According to HSE06 hybrid DFT, YbOBr (ytterbium oxybromide) in P4/nmm, no. 129 has a calculated minimum vertical gap between the valence and conduction bands of 3.61 eV.

At the HSE06 hybrid DFT level, Cs3NaIrO6 in R-3c, no. 167 shows a calculated minimum vertical gap between the valence and conduction bands of 1.36 eV.